{"compound": "NiCo2RuSi8", "space_group": "P4/mmm", "method": "PET-OMat-S (machine-learned potential)", "volume of the unit cell [Å³]": 163.4, "number of formula units Z": 1}
{"compound": "Li3B13N14", "space_group": "Pm", "method": "r²SCAN+rVV10", "volume of the unit cell [Å³]": 262.8, "number of formula units Z": 1, "volume per atom [Å³]": 8.760}
{"compound": "TiGeO4", "space_group": "Pmn2_1", "method": "GGA-PBEsol", "volume of the unit cell [Å³]": 118.7, "number of formula units Z": 2}
{"compound": "ReCd31Te24Se8", "space_group": "Cmm2", "method": "r²SCAN+rVV10", "volume of the unit cell [Å³]": 4204, "number of atoms in the cell": 128, "volume per atom [Å³]": 32.84}
{"compound": "3R-GaSe", "method": "PBE+D4", "volume of the unit cell (hexagonal axes) [Å³]": 288.6, "number of formula units Z": 6}
{"compound": "orthorhombic SnCd2O4", "method": "r²SCAN", "volume of the unit cell (14 atoms) [Å³]": 177.5}
{"compound": "PbMgP2", "space_group": "I-42d", "method": "PET-OMat-S+D3(BJ) (machine-learned potential)", "volume of the unit cell [Å³]": 417.2, "number of atoms in the cell": 16, "volume per atom [Å³]": 26.07}
{"compound": "SnCd2As4", "space_group": "Pnma", "method": "r²SCAN", "volume of the unit cell [Å³]": 737.0, "number of atoms in the cell": 28}
{"compound": "WV", "space_group": "P2_1/m", "method": "HISS", "volume of the unit cell [Å³]": 57.57, "number of formula units Z": 2}
{"compound": "Be2Ni3Si2", "space_group": "R-3m", "method": "r²SCAN", "volume of the unit cell (hexagonal axes) [Å³]": 219.2, "number of atoms in the cell": 21}
{"compound": "Bi2PbBa4O10", "space_group": "I4/mmm", "method": "r²SCAN", "volume of the unit cell (Z = 2) [Å³]": 582.1, "volume per atom [Å³]": 17.12}
{"compound": "CdCl2", "space_group": "R-3m", "method": "PBE+D3(BJ)", "volume of the unit cell (hexagonal axes) [Å³]": 225.1, "number of formula units Z": 3}
{"compound": "In5CdTm2", "space_group": "Pbam", "method": "r²SCAN", "volume of the unit cell [Å³]": 375.7, "number of atoms in the cell": 16}
{"compound": "SnAl2SrO6", "space_group": "R32", "method": "rigid-ion Morse (force field)", "volume of the unit cell (hexagonal axes, Z = 3) [Å³]": 315.4}
{"compound": "In2SbTe5", "space_group": "C2/m", "method": "r²SCAN+rVV10", "volume of the unit cell [Å³]": 2046, "number of formula units Z": 8}
{"compound": "GaSeS", "space_group": "P2_1/c", "method": "rev-vdW-DF2", "volume of the unit cell [Å³]": 285.7, "number of formula units Z": 4}
{"compound": "Pt2O3", "space_group": "Cmce", "method": "r²SCAN", "volume of the unit cell (Z = 16) [Å³]": 903.2}
{"compound": "Ni2PdPt2Fe5", "space_group": "P4/mmm", "method": "MACE-MPA-0 (machine-learned potential)", "volume of the unit cell (10 atoms) [Å³]": 131.5, "volume per atom [Å³]": 13.15}
{"compound": "InNbO4", "space_group": "P2/c", "method": "PBE0", "volume of the unit cell [Å³]": 144.1, "number of formula units Z": 2}
{"compound": "Mg3Cr", "space_group": "I4/mmm", "method": "GGA-PBEsol", "volume of the unit cell (16 atoms) [Å³]": 318.4}
{"compound": "Nowotny–Juza ZnLiN", "method": "revPBE+D3(BJ)", "volume of the unit cell (12 atoms) [Å³]": 111.7}
{"compound": "MoNb11", "space_group": "Cmmm", "method": "GFN1-xTB (tight binding)", "volume of the unit cell (Z = 2) [Å³]": 450.0}
{"compound": "Ni2BaGe", "space_group": "P6_3/mmc", "method": "GGA-PBEsol", "volume of the unit cell [Å³]": 159.6, "number of formula units Z": 2, "volume per atom [Å³]": 19.95}
{"compound": "InAlO3", "space_group": "R3", "method": "LDA", "volume of the unit cell (hexagonal axes, Z = 6) [Å³]": 317.8, "volume per atom [Å³]": 10.59}